## Ti6CO2N3 in C2/m
r²SCAN results
incompressibility: 260 GPa

## Ba$_2$YF$_7$ in P2$_1$/c
r²SCAN results
average Bader charge of Ba: 1.74 e
average Bader charge of Y: 2.38 e
average Bader charge of F: -0.84 e

## NaLiCdBr$_4$ in Imma
r2SCAN+rVV10 results
Li quadrupolar coupling magnitude: 0.021 MHz
highest pure quadrupole resonance frequency of lithium: 0.011 MHz
V$_{zz}$(Cd): -4.85 ×10²¹ V/m²
η of the EFG at Cd: 0.12

## Gd(SH)2Cl in P21/m
r2SCAN+rVV10 shifted to the HSE06 gap results
n$_∞$: 2.12
electronic part of the relative permittivity (ε$_{el}$): 4.50
index of refraction n for 589 nm light: 2.19
optical anisotropy Δn in the long-wavelength limit: 0.015
birefringence at 589 nm: 0.026
Abbe number V$_d$: 22

## Pm-3m AuZn(110) on Fm-3m Cu(111), fit 3
r2SCAN+rVV10 results
work of separation per unit area: 2.89 J/m2
shortest interfacial contact distance: 2.47 angstrom
Φ(AuZn) − Φ(Cu): -0.0420 eV

## Sc$_6$Ga$_2$N in Fm$\bar{3}$m
r²SCAN results
incompressibility: 86 GPa

## NaFe(SeO3)2 in Pnma
r2SCAN+U results
formation energy relative to the convex hull: 0.0 meV/atom
density: 4.12 g/cc

## Ca$_2$La$_3$Nb$_3$O$_{14}$ in P1
HSE06 results
calculated direct band gap: 4.82 eV

## zinc tungsten oxide (ZnWO$_4$) in P2$_1$/c
r2SCAN + SOC results
remark: The undoped crystal's own electrons and holes change the coefficient by 10 μV/K or more up to 10¹⁸ per cm³ at 900 K, and the second set's often at heavier doping and lower temperature too. Those values hang on the gap, and on giving electrons and holes the same relaxation time. r2SCAN usually makes a gap too narrow. HSE06 gives these bands a gap of 2.03 eV
thermopower of the undoped material at 600 K assuming DOS-proportional scattering: -127 uV/K
thermopower of the undoped material at 900 K assuming DOS-proportional scattering: -215 uV/K

## Ag$_2$CmO$_4$ in C2/c
r²SCAN results
shortest Ag–O distance: 2.01 angstrom
minimum Cm–O interatomic distance: 2.44 angstrom

## Cu$_2$InGaO$_4$ in P$\bar{3}$m1
r²SCAN results
electronic part of the relative permittivity (ε$_{el}$): 5.23
phonon contribution to the static permittivity: 4.32
RI: 2.29
birefringence Δn: 0.244
sub-gap reflectivity R: 0.153
electronic contribution to the polarizability: 13.7 Å³ per formula unit

## YHIBr in R3m
r2SCAN+rVV10 results
V$_{zz}$(Y): 3.83 ×10²¹ V/m²
η of the EFG at Y: 0.00
V$_{zz}$(H): -0.43 ×10²¹ V/m²
η of the EFG at H: 0.00
H quadrupolar coupling magnitude: 0.030 MHz
highest pure quadrupole resonance frequency of hydrogen: 0.022 MHz

## CsTlNi2Cr3O12 in P213, temperature: 300
Boltzmann equation in r2SCAN+U results
mode-averaged phonon linewidth normalized by frequency at 300 K in r2SCAN with a Hubbard U correction: 8.1 %

## BaO2 in C2/c, O vacancy, in equilibrium with the phases into which the crystal would decompose
r2SCAN with HSE06 band edges results
remark: further charges may be stable
defect formation energy at the valence band maximum (q = 0): 0.11 eV

## In$_2$SnTe$_4$ in I$\bar{4}$
r2SCAN + SOC results
remark: The undoped crystal's own electrons and holes change the coefficient by 10 μV/K or more up to 10¹⁹ per cm³ at 600 K and up to 10¹⁹ at 900 K, and the second set's often at heavier doping and lower temperature too. Those values, of which some even have their sign reversed, hang on the gap, and on giving electrons and holes the same relaxation time. r2SCAN usually makes a gap too narrow. HSE06 gives these bands a gap of 0.66 eV
intrinsic Seebeck coefficient at 300 K: -107 uV/K
intrinsic Seebeck coefficient at 600 K: -44 uV/K
intrinsic Seebeck coefficient at 900 K: -31 uV/K

## C$_4$H$_8$ErNO$_8$ in P2$_1$
r2SCAN+rVV10 results
elastic constant C$_{46}$: 6.9 GPa